Simulation summary

We ran r2SCAN on Al8ZrC7 [R-3m] and found that its average on-site force constant of Zr is 219 N/m, its average on-site force constant of Al is 254 N/m and its average on-site force constant of C is 275 N/m. When Mo2ZrO8 [Pmn21] is calculated with r2SCAN, the minimum molybdenum–oxygen bond distance d_min is 1.69 Å and the minimum zirconium–oxygen bond distance d_min is 2.05 Å. We ran r2SCAN+rVV10 on TiGeTe6 [C2/m] (at 600 K) and found that its median group velocity of heat-carrying phonons along the direction of highest thermal conductivity is 1.4 km/s and its median τph (heat carriers, highest-κ direction) is 5.1 ps. We ran r2SCAN+rVV10 on PtSeBr2 [P-1] and found that its electron effective mass m* (in-plane) is 0.61 mₑ, its conduction-band density-of-states effective mass is 1.4 mₑ, its electron effective density of states (Nc) at 300 K is 4.1e+19 cm^-3, its splitting between the lowest and second-lowest conduction bands is 0.29 eV, its effective hole mass is 1.2 mₑ and its in-plane hole mass is 1.7 mₑ.